Calculated properties

[r2SCAN-L] Ti2Os3P2 [R3m]: volume = 14.7 Å3/atom
[r2SCAN + SOC] Dion–Jacobson Ca2O10RbTa3, holes: 900 K Seebeck coefficient when doped to 1e+18 carriers per cubic centimeter = 814 uV/K, 900 K Seebeck coefficient when doped to 1e+19 carriers per cubic centimeter = 615 uV/K, 900 K Seebeck coefficient when doped to 1e+20 carriers per cubic centimeter = 417 uV/K, 900 K Seebeck coefficient when doped to 1e+21 carriers per cubic centimeter = 215 uV/K
[r2SCAN meta-GGA] Ta-Ag-Ni compound Ta2Ag9Ni [No. 139], I4/mmm chemical order, 67% hetero-pairs (remark: doubtful): magnetic moment = 0.22 μB/atom
[DFT (PBEsol)] potassium rhodium telluride (KRhTe2) [No. 166]: volume = 27.4 Å3/atom